Calculated properties

When GaCsSiTe4 (space group I-4) is calculated with r2SCAN, the M_tot is 0.00 μB per formula unit.